Simulation summary

| crystal | space group | case | functional | remark | result |
|---|---|---|---|---|---|
| trigonal CoCeKF6 | P-31c | - | r²SCAN+U | - | total magnetic moment per atom 0.44 μ_B/atom |
| cubic Cs4BrCl3 | Pm-3m | - | r²SCAN+rVV10 | - | energy above the convex hull 47 meV per atom; cohesive energy (E_coh) 3.29 eV/atom; crystallographic density Dx 3.46 g cm⁻³ |
| hexagonal Pb3Zr5S | P63/mcm | isolated Al solute atom | DFT-r2SCAN | it replaces Pb | ΔH_sol at saturation -0.13 eV; solute misfit volume -6.2 Å³ per solute atom |
| hexagonal NbN (10-10)/KPrS2 (10-14) junction | - | - | r²SCAN+rVV10 | - | shortest nearest-neighbour distance across the interface 2.35 Å; interface dipole potential 1.63 eV |
| orthorhombic AuYTe2 | Amm2 | - | r²SCAN+rVV10 | - | mean Bader atomic volume of yttrium 15.9 Å^3; mean Bader atomic volume of gold 24.1 Å^3; mean Bader atomic volume of tellurium 33.9 Å^3 |
| RbCsGaF5 | Pmmm | - | r²SCAN+D4 | - | lowest optical phonon frequency at Γ (imaginary shown as negative) 54.33 cm⁻¹; direction-averaged optical dielectric constant 2.002; direction-averaged n(0) 1.415 |
| ZnO (10-10)/ZrH interface | - | - | r²SCAN with HSE06 band edges | this method failed its lab check | n-type Schottky barrier -0.44 eV; p-type Schottky barrier 2.94 eV |
| MgGa2SnN4 | I-42m | - | r²SCAN+D3(BJ)-ATM | without LO-TO splitting | ω_max(Γ) 673 cm⁻¹ |
| orthorhombic Sn2InNi2 | Pmmn | - | DFT-r2SCAN | - | shortest Ni–Sn distance 2.64 Å; shortest Ni–In distance 2.70 Å |
| orthorhombic CaSr2Ba3 | Cmmm | - | DFT-r2SCAN | - | 5p orbital population per Ba atom (occupied states) 6.0; centre of gravity of the occupied Ba 5p states with respect to the Fermi energy -14.59 eV |
| monoclinic AlGaMgTe2Se2 | C2 | - | r²SCAN+rVV10 | - | second-order elastic constant C46 -0.2 GPa |
| monoclinic YSr2KI8 | P2/m | - | r²SCAN+rVV10 | - | energy above the convex hull 58 meV per atom; cohesive energy (E_coh) 3.48 eV/atom; crystallographic density Dx 4.04 g cm⁻³; energy of formation including the spin-orbit interaction -1.729 eV/atom |
| monoclinic NbCoCa2O6 | P21/c | at 600 K | r²SCAN+U | - | lattice thermal conductivity along the a axis 4.2 W/(m K); κL along b 4.0 W/(m K); LTC along the c-axis 4.2 W/(m K) |
| bixbyite In2O3 | Ia-3 | complex formed by Zn replacing In and an In vacancy | DFT-HSE06 | - | total magnetic moment in charge state -1 1 μ_B |
| KMoH2Cl8 | P-1 | - | DFT-HSE06 | - | theoretical E_gap 1.56 eV |
| LaGaTe2 | P21/m | As on Te's site, site 2e at 0.72 0.25 0.93, in the growth that favours it most | r²SCAN+rVV10 with HSE06 band edges | further charges may be stable | formation energy ΔEf with the Fermi level at the center of the bandgap 0.61 eV |